Calculated properties

Crystal & Space group & Theory & Result \\
\hline
GaTlMg$_{6}$N & #216 & DFT (r2SCAN) & unit cell volume 661.9 Å³; number of formula units Z 4 \\
rutile WO$_{2}$ & #136 & DFT (LDA) & cell volume V 64.84 Å³; number of atoms in the cell 6 \\
Zr$_{3}$Te$_{2}$Se & #155 & PET-OMat-S (machine-learned potential) & volume of the unit cell (hexagonal axes, 18 atoms) 413.4 Å³ \\
HfTiTa8Mo2 & P-1 & N12 & unit cell volume (12 atoms) 209.1 Å³; volume per atom 17.42 Å³ \\
Co$_{2}$Th & #191 & r²SCAN+rVV10 & unit cell volume 52.09 Å³; number of formula units Z 1 \\
AgLi$_{5}$O$_{4}$ & #12 & DFT (r2SCAN) & cell volume V (Z = 2) 202.2 Å³ \\
InBNAs & R3m & DFT (LDA) & unit-cell volume (hexagonal axes, 12 atoms) 174.0 Å³ \\
WSnO$_{3}$ & #174 & r²SCAN+rVV10 & conventional cell volume (80 atoms) 1153 Å³ \\
Cu$_{3}$Ni$_{2}$Pt & #8 & MACE-MPA-0 (machine-learned potential) & unit cell volume 148.2 Å³; number of formula units Z 2 \\
SnNiCl$_{6}$ & #163 & r²SCAN+U+rVV10 & unit cell volume 381.9 Å³; number of atoms in the cell 16; volume per atom 23.87 Å³ \\
SnAgTh & #194 & DFT (r2SCAN) & cell volume V 152.5 Å³; number of atoms in the cell 6 \\
GaIn$_{4}$Pt & #123 & MACE-MPA-0 (machine-learned potential) & cell volume V 144.2 Å³; number of formula units Z 1 \\
ZnNiCsP$_{4}$ & #119 & DFT (r2SCAN) & unit cell volume 274.0 Å³; number of formula units Z 2 \\
PdV$_{2}$N & #194 & DFT (r2SCAN) & cell volume (8 atoms) 92.22 Å³ \\
SnZrN$_{2}$ & #10 & hybrid DFT (HSE06) & cell volume V (8 atoms) 152.3 Å³; volume per atom 19.04 Å³ \\
IrMnBa$_{3}$O$_{6}$ & #167 & PBE+U & conventional cell volume (hexagonal axes) 1049 Å³; number of atoms in the cell 66 \\